Computed values

Na7LiS4 (P-43m)
functional: LDA
isotropic aggregate V_S: 3.123 km s⁻¹
Debye temperature from elastic constants: 373.8 K

TiSi3C4 (P-4m2), +2% biaxial strain in the (001) plane
functional: PBEsol
isotropic aggregate V_S: 5.508 km s⁻¹
Debye temperature from elastic constants: 815.4 K